DFT results

[DFT-PBEsol] rhombohedral YScS₂ (space group R-3m): density ρ = 4.40 g/cc, ΔE vs. competing phases = 21 meV atom⁻¹, density of states at the Fermi energy = 0.48 per eV per atom